First-principles data

Task: estimate the HSE06+D3 result for barium polonide (BaPo) in Fm-3m, cubic.
Answer: energy of formation -1.84 eV/atom

Task: estimate the PBEsol result for YPd3Au4 in Immm.
Answer: energy of formation -0.47 eV/atom

Task: estimate the rev-vdW-DF2 result for Mo3MnSe8 in R-3m, rhombohedral.
Answer: energy of formation -0.41 eV/atom

Task: estimate the r2SCAN result for ordered HfCuSn0.5Si0.5As in P-4m2, tetragonal.
Answer: energy of formation -0.46 eV/atom

Q: What does r2SCAN give for C14 TiZn2 in P63/mmc?
A: The energy of formation is -0.29 eV/atom.

Q: What does r2SCAN+D3(BJ) give for TaMo2Se6 in Cm?
A: The energy of formation is -0.81 eV/atom.

Task: estimate the PET-OMat-S (machine-learned potential) result for ScRu2CoGa4 in R-3m, rhombohedral.
Answer: energy of formation -0.36 eV/atom

Task: estimate the r2SCAN result for ScGaO in Pc, monoclinic.
Answer: energy of formation -2.29 eV/atom

Task: estimate the r2SCAN result for HfZrAg2Ge4 in P4mm.
Answer: energy of formation -0.34 eV/atom

Task: estimate the r2SCAN result for La2YRhO6 in P21/c, monoclinic.
Answer: energy of formation -3.05 eV/atom

Task: estimate the r2SCAN+rVV10 result for Ag5InTe6 in C2/m, monoclinic.
Answer: energy of formation -0.10 eV/atom

Q: What does r2SCAN give for a random alloy of Nb2.25V0.75B2 in P4/mbm?
A: The energy of formation is -0.68 eV/atom.